First-principles data

At the r²SCAN+rVV10 level, Li₂O (111) deposited on CdTe (111)B shows an interfacial work of separation of 0.589 J/m², a minimum atom–atom distance between film and substrate of 2.13 angstrom and an interface dipole Δ of -1.05 eV.
At the r²SCAN+rVV10 level, CuBS₂ (101) deposited on Bi₄Ge₃O₁₂ (110) shows an interfacial work of separation of 0.98 J/m², a minimum atom–atom distance between film and substrate of 1.91 angstrom and an interface dipole Δ of -0.15 eV.
According to r²SCAN+rVV10, P63/mmc Cr2AlC(0001) on Fm-3m Mg2Ge(111) (remark: this method failed a lab check: work of separation) has an interfacial work of separation of 2.25 J/m².
At the r²SCAN+rVV10 level, Ibam SiSe2(110) on Amm2 BaTiO3(100) shows an interfacial work of separation of 0.293 J/m², a minimum atom–atom distance between film and substrate of 2.89 angstrom and an interface dipole Δ of -0.375 eV.
At the r²SCAN+rVV10 level, IrSi (011) deposited on GeS (100) (remark: this method failed a lab check: work of separation) shows an interfacial work of separation of 1.14 J/m².
According to r²SCAN+rVV10, BaGeF₆ (01-12) deposited on ScF₃ (110) has an interfacial work of separation of 0.97 J/m², a minimum atom–atom distance between film and substrate of 2.10 angstrom and an interface dipole Δ of -2.04 eV.
At the r²SCAN+rVV10 level, YNi₂ (110) deposited on Ru (0001) shows an interfacial work of separation of 4.20 J/m², a minimum atom–atom distance between film and substrate of 2.30 angstrom and a V_CPD of -1.05 eV.
At the r²SCAN+rVV10 level, Pnma NdRhO3(001) on P21/c Ba2Bi2O5(100) shows an interfacial work of separation of 1.37 J/m², a minimum atom–atom distance between film and substrate of 2.08 angstrom and an interface dipole Δ of 0.269 eV.